Computed values

Mg6NAsBi2 in Fm-3m; r2SCAN; average volume per atom 20 A^3/atom
Ba3(BO3)(PO4) in P63mc; r2SCAN; dimensionless Fröhlich coupling strength for electrons 4.03; electron polaron binding energy 175 meV; conduction-band polaron mass 1.8 m0; hole Fröhlich coupling constant 8.28; average LO phonon energy 41 meV
Y3AlTe6 in Cmc21; r2SCAN+rVV10 shifted to the HSE06 gap; long-wavelength index of refraction 2.89; electronic contribution to the dielectric constant 8.35; real part of the complex refractive index at 589 nm 3.44; long-wavelength birefringence 0.082; birefringence value (Δn) at λ = 589 nm 0.099; threshold energy for direct absorption of 1 per micrometer 1.95 eV
NiO2, 2D sheet, bilayer, 180° twist, O on top of O; PBEsol+DMFT; long-time d-shell moment in the paramagnet (maximum over sites) 0.000 μ_B; largest instantaneous d-shell magnetic moment 1.191 μ_B
CoNiCu in P4/nmm; vdW-DF-cx; net spin moment 0.7 Bohr magnetons per atom
Zr3Te4 in P63/m; r2SCAN+rVV10; Zr–Te nearest-neighbor distance 2.89 Å
BaPBiO6 in P312; PBEsol (remark: without LO-TO splitting); highest optical phonon frequency at Γ 694 cm^-1
Ni4Pt15Cu in P4/mmm; r2SCAN; Fermi-level density of states 1.20 per eV per atom
Mg3Ni3PtO8 in R-3m; r2SCAN+U and HSE06; electronic contribution to the dielectric constant 4.00; ionic dielectric constant ε_ion 5.36; index of refraction 2.00; n_max − n_min 0.118; sub-gap reflectivity R 0.111; optical polarizability 17.9 Å³ per formula unit
ScAl(BO3)2 in R-3; r2SCAN with spin–orbit coupling; SOC-induced valence-band spin splitting 0.00 meV; k-linear spin-splitting coefficient of the valence band 0.00 eV Å; spin splitting Δ_CB 0.00 meV; conduction-band spin-splitting coefficient α 0.00 eV Å
CeAgCl6 in C2/m; r2SCAN+rVV10; distance to the convex hull 85 meV per atom; crystal binding energy relative to isolated atoms 3.49 eV/atom; calculated density 3.37 g/cc
Sr2Pt5Au5 in Pmmm; r2SCAN; absorptive part of the interband relative permittivity at 0.5 eV 26; absorptive part of the interband relative permittivity at 0.75 eV 19; absorptive part of the interband relative permittivity at 1 eV 25; absorptive part of the interband relative permittivity at 1.25 eV 35; absorptive part of the interband relative permittivity at 1.5 eV 31; absorptive part of the interband relative permittivity at 2 eV 21
Sc3PBi2 in P-3m1; SevenNet-0 (machine-learned potential); softest optical mode frequency at q = 0 (negative if unstable) 62.34 cm^-1
beta-As2Te3 in R-3m; optB86b-vdW; exfoliation energy 27.2 meV Å⁻²
LaAuIn in P-62m; PBEsol with spin–orbit coupling; Drude plasma frequency in the a direction 2.0 eV; c-axis plasma frequency 3.5 eV
infinite-layer LaNiO2; r2SCAN+U; net spin moment 0.0 Bohr magnetons per atom
BeHgZnTe3 in Imm2; PBEsol; formation energy per atom -0.3 eV/atom
BaAgSb in P63/mmc, neutral vacancy on the silver sublattice, Ag-rich limit; r2SCAN+rVV10; ΔE_f without atomic relaxation 0.32 eV
Ti2AuAl3 in R-3m; r2SCAN; normalized volume derivative of the magnetic moment, (V/M)(dM/dV) 4.12; bulk modulus 126 GPa
TlV3S5 in C2/m; r2SCAN; ρλ product along the least favorable axis 510 ×10⁻¹⁶ Ω m²; spin polarization of the current 100 %
Ni2PdPt2 in C2/m; r2SCAN; average Bader volume per Ni atom 10.3 Å³; average Bader volume per Pd atom 14.2 Å³; average Bader volume per Pt atom 16.5 Å³
ZrGe0.75Si0.25O4 in I41/a, random alloy; r2SCAN; mixing enthalpy ΔH_mix 3.0 meV per atom; solid-solution interaction parameter W 0.096 eV per shared site; calculated density 5.81 g/cc; excess volume over the linear Vegard interpolation between end members 0.0 %
MnCo3B4 in Pm; r2SCAN; average Bader volume per Mn atom 8.4 Å³; average Bader volume per Co atom 8.9 Å³; average Bader volume per B atom 6.9 Å³
Y5Os2O12 in C2/m; r2SCAN; size of the spin moment per osmium atom with spin-orbit interaction included 0.66 μ_B